Simulation summary

LDA predicts that HgSnS$_2$ in P-6m2 has a cell volume (Z = 2) of 224.8 Å³ and a volume per atom of 28.10 Å³.